DFT results

half-Heusler TiPtGe (space group F-43m) was studied in r2SCAN, where its electronic contribution to the dielectric constant from r2SCAN equals 17.32. cubic Ca6PbO8 (space group Fm-3m) was studied in r2SCAN, where its electronic contribution to the dielectric constant from r2SCAN equals 3.55. Within r2SCAN, orthorhombic UTiNb2O10 (space group Fddd) is found to have an electronic contribution to the dielectric constant from r2SCAN of 4.99. InGeSe (space group R-3m) was studied in r2SCAN, where its electronic contribution to the dielectric constant from r2SCAN equals 9.54. Within r2SCAN, Ca2V2O7 (space group P-1) is found to have an electronic contribution to the dielectric constant from r2SCAN of 3.78.